With DFT-r2SCAN, we obtain for Ti3Fe8Al (R3m) an energy above hull of 8 meV/atom, a cohesive energy of 4.79 eV/atom, a states at Fermi level of 0.59 per eV per atom, an unenhanced Sommerfeld coefficient of 16.6 mJ/(mol K²) and a density of 6.53 g/cm³.
Calculations on HfTiSnC (P-3m1) with DFT-r2SCAN yield an energy above hull of 20 meV/atom, a cohesive energy of 6.28 eV/atom, a states at Fermi level of 0.47 per eV per atom, an unenhanced Sommerfeld coefficient of 4.44 mJ/(mol K²), a density of 9.19 g/cm³ and a formation energy with spin-orbit coupling of -0.798 eV/atom.
Calculations on V6NiSi (Pm-3) with DFT-r2SCAN yield an energy above hull of 26 meV/atom, a cohesive energy of 4.98 eV/atom, a states at Fermi level of 1.12 per eV per atom, an unenhanced Sommerfeld coefficient of 21.04 mJ/(mol K²) and a density of 6.44 g/cm³.
Calculations on MgPd5Al2 (Pbam) with DFT-r2SCAN yield an energy above hull of 47 meV/atom, a cohesive energy of 4.44 eV/atom, a states at Fermi level of 0.22 per eV per atom, an unenhanced Sommerfeld coefficient of 4.16 mJ/(mol K²) and a density of 8.68 g/cm³.
With DFT-r2SCAN, we obtain for TiW2Si6 (C222) an energy above hull of 30 meV/atom, a cohesive energy of 5.76 eV/atom, a states at Fermi level of 0.32 per eV per atom, an unenhanced Sommerfeld coefficient of 6.84 mJ/(mol K²), a density of 7.98 g/cm³ and a formation energy with spin-orbit coupling of -0.345 eV/atom.
With DFT-r2SCAN, we obtain for WCrB2 (Amm2) an energy above hull of 2 meV/atom, a cohesive energy of 6.36 eV/atom, a states at Fermi level of 0.52 per eV per atom, an unenhanced Sommerfeld coefficient of 4.92 mJ/(mol K²), a density of 11.21 g/cm³ and a formation energy with spin-orbit coupling of -0.390 eV/atom.
Calculations on Ca3Ru2Zn9 (Immm) with DFT-r2SCAN yield an energy above hull of 28 meV/atom, a cohesive energy of 2.52 eV/atom, a states at Fermi level of 0.41 per eV per atom, an unenhanced Sommerfeld coefficient of 13.4 mJ/(mol K²) and a density of 6.04 g/cm³.
Calculations on Cs3MgBr6 (Cmc2_1) with r2SCAN+rVV10 yield an energy above hull of 105 meV/atom, a cohesive energy of 2.99 eV/atom, a states at Fermi level of 0.05 per eV per atom, an unenhanced Sommerfeld coefficient of 1.1 mJ/(mol K²) and a density of 3.44 g/cm³.
Calculations on LaZn9Ga3 (C2/m) with DFT-r2SCAN yield an energy above hull of 85 meV/atom, a cohesive energy of 2.15 eV/atom, a states at Fermi level of 0.24 per eV per atom, an unenhanced Sommerfeld coefficient of 7.4 mJ/(mol K²) and a density of 7.25 g/cm³.
Calculations on NbMoCo6 (P-6m2) with DFT-r2SCAN yield an energy above hull of 87 meV/atom, a cohesive energy of 5.00 eV/atom, a states at Fermi level of 0.38 per eV per atom, an unenhanced Sommerfeld coefficient of 7.12 mJ/(mol K²) and a density of 9.77 g/cm³.
Calculations on HfPd9Sn2 (P4/mmm) with DFT-r2SCAN yield an energy above hull of 0.0 meV/atom, a cohesive energy of 4.78 eV/atom, a states at Fermi level of 0.18 per eV per atom, an unenhanced Sommerfeld coefficient of 5.0 mJ/(mol K²), a density of 11.92 g/cm³ and a formation energy with spin-orbit coupling of -0.631 eV/atom.
With DFT-r2SCAN, we obtain for NbMnFeSn (F-43m) an energy above hull of 110 meV/atom, a cohesive energy of 4.40 eV/atom, a states at Fermi level of 0.38 per eV per atom, an unenhanced Sommerfeld coefficient of 3.56 mJ/(mol K²), a density of 8.64 g/cm³ and a formation energy with spin-orbit coupling of -0.003 eV/atom.
Calculations on DyRh3B2 (P6/mmm) with DFT-r2SCAN yield an energy above hull of 0.0 meV/atom, a states at Fermi level of 0.35 per eV per atom, an unenhanced Sommerfeld coefficient of 5.04 mJ/(mol K²) and a density of 10.47 g/cm³.
With DFT-r2SCAN, we obtain for Fe5Ni6Ge (Immm) an energy above hull of 21 meV/atom, a cohesive energy of 4.71 eV/atom, a states at Fermi level of 0.52 per eV per atom, an unenhanced Sommerfeld coefficient of 14.8 mJ/(mol K²) and a density of 8.59 g/cm³.
Calculations on Mg2Pd3P2 (C2/m) with DFT-r2SCAN yield an energy above hull of 81 meV/atom, a cohesive energy of 3.83 eV/atom, a states at Fermi level of 0.35 per eV per atom, an unenhanced Sommerfeld coefficient of 5.81 mJ/(mol K²) and a density of 6.45 g/cm³.
Calculations on Ru2TiGa (P4/mmm) with DFT-r2SCAN yield an energy above hull of 24 meV/atom, a cohesive energy of 5.69 eV/atom, a states at Fermi level of 0.65 per eV per atom, an unenhanced Sommerfeld coefficient of 6.16 mJ/(mol K²) and a density of 9.52 g/cm³.